Computed values

When MnO (P63mc) (on the lattice of CdO) is calculated with DFT-LDA, the largest atomic spin magnetic moment is 4.443 μ_B. In experiments on unstrained MnO (Fm-3m), the ordered moment is 4.58 μB (for Mn).